| crystal | symmetry | method | result |
|---|---|---|---|
| NiBaB2O5 | P1 | r2SCAN+U | unit cell volume 117.5 Å³; number of formula units Z 1 |
| Al3Zr5N | P63/mcm | DFT-r2SCAN | conventional cell volume 330.8 Å³; number of atoms in the cell 18 |